Computed values

r2SCAN meta-GGA predicts that Zr3RhAl3 (Cmcm) has an abs. cross section per particle volume (small sphere in water, 400–700 nm) of 17 μm²/μm³ and an abs. cross section per particle volume (small sphere in water, 700–1350 nm) of 5.4 μm²/μm³.

PET-OMAD-S (machine-learned potential) gives In6N4PAs (P3m1, no. 156) a bulk modulus B0 of 92 GPa.

DFT (PBEsol) predicts that AlIn5N4As2 (P3m1, no. 156) has a frequency of the lowest Γ-point optical mode (negative values denote imaginary frequencies) of 25.26 cm^-1.

r2SCAN meta-GGA predicts that Al5P3S3 (Pmm2, no. 25) (temperature: 600 K) has a median mean free path of heat-carrying phonons of 60 nm, a median speed of heat-carrying phonons of 3.4 km/s and a median relaxation time τ of the heat carriers of 16 ps.

MACE-MPA-0 (machine-learned potential) gives KLa2FeO6 (R-3) an elastic modulus C11 of 103.9 GPa, an elastic modulus C12 of 35.37 GPa, an elastic modulus C13 of -0.99 GPa, an elastic modulus C33 of 75.62 GPa and an elastic modulus C44 of 6.02 GPa.

r2SCAN meta-GGA gives Au4Ti3 (I4/mmm, no. 139) (remark: the magnetic order is undecided) a total magnetic moment per atom of 0.09 μB/atom.

r2SCAN+rVV10 predicts that the cubic Pd3Sn (100)/fcc Au (110) interface, lattice match 4 has a work of interfacial separation of 3.07 J/m2, a minimum atom–atom distance between film and substrate of 2.70 Å and a Φ(film) − Φ(substrate) of -0.0682 eV.

r2SCAN meta-GGA gives Pd3IrLa2Ge4 (P-4m2, no. 115) a bandwidth of hyperbolic dispersion of 0.00 eV and a mean interband ε″ (800–2500 nm) of 34.

r2SCAN meta-GGA predicts that SrPd5Sb2 (Immm) has a reflectance at 450 nm of 44 %, a reflectance at 550 nm of 53 %, a reflectance at 633 nm of 54 % and a reflectance at 650 nm of 54 %.

HSE06+SOC predicts that electrons in InNbB2O6 (Pmn21) has a maximum S²σ/τ at 300 K for abs(S) ≥ 100 μV/K of 4.9 ×10¹⁰ W/(m K² s).

HSE06 hybrid DFT gives a MnRb2I6(111) slab (Fm-3m, no. 225) (12.8 Å thick film) a surface electron affinity χ of 5.85 eV.

PBE0 gives smirnite (Bi2O5Te) an optical dielectric constant of 4.57, a frequency of the lowest-lying optic mode at the zone centre of 31 cm^-1 and a maximum phonon frequency ω_max at Γ (with NAC) of 796 cm^-1.

r2SCAN meta-GGA gives FeCoNiCuSr2N4 (P4mm, no. 99) a cell volume per atom of 13.8 Å³/atom.

r2SCAN+U+rVV10 gives CoCdTlCl5 (C2/c, no. 15) a cell volume per atom of 26.8 Å³/atom.

r2SCAN meta-GGA gives La5Pd2Al (I4/mcm) a principal EFG component Vzz at the Pd site of -5.93 ×10²¹ V/m², an asymmetry parameter of the electric field gradient at Pd of 0.06, a Pd quadrupolar coupling constant CQ (absolute value) of 94.6 MHz, a highest pure quadrupole resonance frequency of palladium of 28.4 MHz, a principal EFG component Vzz at the Al site of -0.27 ×10²¹ V/m² and an asymmetry parameter of the electric field gradient at Al of 0.00.

r2SCAN+rVV10 and r2SCAN predicts that Ba6Rb2Sb5HO (I4/mcm, no. 140) has a mean energy of the longitudinal polar phonons of 19 meV.